Simulation summary

Br₅K₂Mn (I4mm) | HSE06 | calculated band gap 1.25 eV
Ag₂Al₃Cu₃ (R32) | r2SCAN | calculated band gap 0.00 eV